Simulation summary

compound	symmetry	case	experiment	functional	remark	result
Tl3Cu3Ta2S8	C2	-	-	r2SCAN and r2SCAN+rVV10	-	highest longitudinal-optic (LO) polar mode frequency 440 cm^-1
HoIr	Pm-3m	-	formation enthalpy -161 kJ/mol (298 K, high temperature calorimetry)	LDA	-	E_f -0.9 eV per atom
Mg10(CN2)9BrCl	P3m1	-	-	r2SCAN+rVV10	-	E_exf per unit area 16.2 meV/Å²
LaWBO6	P21	-	-	r2SCAN	-	elastic shear modulus 40 GPa; Young's modulus 106 GPa
WAlB4	P6/mmm	-	-	PBEsol	-	density of electronic states g(E) within roughly 0.2 eV on either side of the Fermi level 0.348 states/eV per atom; VRH shear modulus G 137.3 GPa; E_VRH 346.6 GPa; single-crystal elastic constant C11 592.8 GPa; single-crystal elastic constant C12 170.4 GPa; single-crystal elastic constant C13 70.14 GPa
ZnSnSb0.5P1.5	I-42d	random alloy	-	r2SCAN+rVV10	-	average Zn–Sb bond length 2.60 angstrom; average Zn–P bond length 2.39 angstrom; average Sn–Sb bond length 2.76 angstrom; average Sn–P bond length 2.54 angstrom
chalcopyrite ZnSnAs2	I-42d	Na-on-Zn substitution, 1 in 8	-	r2SCAN	-	a 5.887 angstrom; cell length c 11.90 angstrom; mean distance between the dopant and its 4 nearest neighbours 2.684 angstrom; ΔV/V (per-atom volumes) 1.928 %
ScGa5As	P21/c	-	-	r2SCAN	-	magnetization M 0.0 Bohr magnetons per atom
CdBeTe2	Cm	-	-	r2SCAN	-	powder d_eff 25.7 pm/V; largest nonlinear optical coefficient d with fundamental and second harmonic polarised in the same direction 44.0 pm/V; Miller δ 0.101 pm/V
Sc2CuSe	Cmcm	-	-	r2SCAN	-	Sc 3d projected DOS at the Fermi level (states/eV per Sc atom) 0.79; Cu 3d projected DOS at the Fermi level (states/eV per Cu atom) 0.085; Se 4p projected DOS at the Fermi level (states/eV per Se atom) 0.059
PdCu2	C2/m	-	-	r2SCAN	-	elastic constant C46 -11.7 GPa
KInHf2N4	R-3m	temperature: 300	-	HSE06	-	largest principal value of the lattice thermal conductivity tensor at 300 K (HSE06, phonon BTE) 15.40 W/(m K); κ_L,avg (300 K, isotopically pure, BTE, HSE06) 11.74 W/(m K); 4ph share of the total scattering rate of heat-carrying phonons at 300 K (HSE06 phonon BTE) 8.1 %; Λ at κ_cum/κ_L = 0.5 (HSE06 phonon BTE, 300 K) 22.3 nm; phonon thermal conductivity along a at 300 K from the BTE with HSE06 force constants 15.40 W/(m K); BTE-calculated LTC along the b axis at 300 K using HSE06 15.40 W/(m K)
Pr2Fe3CoGe4	P-4m2	-	-	r2SCAN	4f moments left out; the magnetic order is undecided	largest local moment 2.74 μB; saturation magnetic polarisation J_s 0.00 T; Fermi-level spin polarization magnitude 0.00 %; lowest energy among non-FM spin configurations, referenced to FM -2 meV per magnetic atom
BeCdGe2As4	I-4	-	-	ensemble Monte Carlo (on r2SCAN's valleys corrected by HSE06)	-	percentage fall in electron velocity from its maximum on doubling the field 14 %; maximum of the electron velocity–field curve 1.00 10⁷ cm/s; electric field to reach 90% of the maximum electron drift velocity 12 kV/cm; Monte Carlo electron mobility along the field 1400 cm²/Vs; average energy per electron in an electric field of 100 kV/cm 0.421 eV; average electron velocity over the first 50 nm at 100 kV/cm 1.77 10⁷ cm/s
BaScAgS2Se	Cmcm	at 1 GPa	-	PBEsol	-	lowest zone-centre optic mode frequency (negative when imaginary) 41.70 cm^-1
KCuHfSe2S	Cmcm	at 300 K	-	r2SCAN	-	lattice thermal conductivity along the a axis within a single 100 nm grain 2.5 W/(m K); lattice thermal conductivity along the b axis within a single 100 nm grain 0.44 W/(m K); single-grain lattice thermal conductivity κ_l (c axis, 100 nm grain) 2.5 W/(m K)